Simulation summary

CuSn₄ (space group P3₁21) by PET-OMat-S (machine-learned potential) → polycrystalline shear modulus in the Voigt-Reuss-Hill approximation 12.39 GPa, E_VRH 34.09 GPa, elastic modulus C11 62.41 GPa, elastic modulus C12 39.55 GPa, elastic modulus C13 35.35 GPa, elastic modulus C33 66.85 GPa
Rb₂Ge₃Te₅ (space group C2/m) by PET-MAD-S 1.6 (machine-learned potential) → polycrystalline shear modulus in the Voigt-Reuss-Hill approximation 7.54 GPa, E_VRH 19.89 GPa, ν_H 0.319, polycrystalline longitudinal sound velocity 2.460 km/s, polycrystalline shear wave velocity 1.269 km/s, Debye characteristic temperature from elastic data 127.6 K
Ag₄TiTe₄ (space group I4̄2m) by PET-OMAD-S+D3(BJ) (machine-learned potential) → polycrystalline shear modulus in the Voigt-Reuss-Hill approximation 9.70 GPa, E_VRH 27.49 GPa, elastic modulus C11 67.83 GPa, elastic modulus C12 46.91 GPa, elastic modulus C13 49.91 GPa, elastic modulus C33 70.18 GPa
CaSn₂Se₃ (space group P3̄m1) by DFT-PBEsol → polycrystalline shear modulus in the Voigt-Reuss-Hill approximation 30.44 GPa, E_VRH 76.96 GPa, elastic modulus C11 91.16 GPa, elastic modulus C12 28.18 GPa, elastic modulus C13 42.02 GPa
CuAg₃Br₄ (space group P4̄3m) by PET-OMat-S (machine-learned potential) → polycrystalline shear modulus in the Voigt-Reuss-Hill approximation 5.15 GPa, E_VRH 14.66 GPa, max. Γ phonon freq. (computed cell) 140.1 1/cm, alloy formation enthalpy from the F4̄3m parent compounds CuBr and AgBr 3.096 meV/atom, ν_H 0.423, polycrystalline longitudinal sound velocity 2.772 km/s
Zr2P2TeSe (space group Imm2) by BEEF-vdW → polycrystalline shear modulus in the Voigt-Reuss-Hill approximation 68.91 GPa, E_VRH 167.2 GPa, ν_H 0.213, polycrystalline longitudinal sound velocity 5.600 km/s, polycrystalline shear wave velocity 3.382 km/s, Debye characteristic temperature from elastic data 405.3 K
Ni₂CuIn₄ (space group I4/mmm) by DFT-PBEsol → polycrystalline shear modulus in the Voigt-Reuss-Hill approximation 44.36 GPa, E_VRH 116.8 GPa, elastic modulus C11 146.1 GPa, elastic modulus C12 86.14 GPa, elastic modulus C13 85.43 GPa, elastic modulus C33 151.2 GPa
TiNbCo₂Cu₂ (space group P3̄m1) by MACE-MPA-0 (machine-learned potential) → polycrystalline shear modulus in the Voigt-Reuss-Hill approximation 33.85 GPa, E_VRH 94.90 GPa, elastic modulus C11 266.5 GPa, elastic modulus C12 139.4 GPa, elastic modulus C13 87.84 GPa, elastic modulus C33 285.5 GPa
LiIrAs₂O₆ (space group R3) by DFT-PBEsol → polycrystalline shear modulus in the Voigt-Reuss-Hill approximation 35.00 GPa, E_VRH 79.98 GPa, elastic modulus C11 192.2 GPa, elastic modulus C12 56.03 GPa, elastic modulus C13 1.16 GPa, elastic modulus C33 19.08 GPa
Fe₂CoPd (space group P6̄m2) by EAM (force field) → polycrystalline shear modulus in the Voigt-Reuss-Hill approximation 47.31 GPa, E_VRH 129.0 GPa, elastic modulus C11 224.5 GPa, elastic modulus C12 148.6 GPa, elastic modulus C13 99.54 GPa, elastic modulus C33 271.4 GPa
Au₂Cu₃NiGa₂ (space group Amm2), in the Au₂Cu₃NiSn₂ lattice by MACE-MPA-0 (machine-learned potential) → polycrystalline shear modulus in the Voigt-Reuss-Hill approximation 11.31 GPa, E_VRH 31.49 GPa, ν_H 0.392, polycrystalline longitudinal sound velocity 2.516 km/s, polycrystalline shear wave velocity 1.059 km/s, Debye characteristic temperature from elastic data 141.2 K
CuInNiSn₂ (space group P3m1) by MACE-MPA-0 (machine-learned potential) → polycrystalline shear modulus in the Voigt-Reuss-Hill approximation 5.02 GPa, E_VRH 14.69 GPa, elastic modulus C11 82.20 GPa, elastic modulus C12 63.40 GPa, elastic modulus C13 61.82 GPa, elastic modulus C33 73.98 GPa